Ba2ScIrO6 in Fm-3m, neutral O vacancy
functional: r²SCAN with the RPA's correction
V_O formation energy (RPA-corrected): 3.84 eV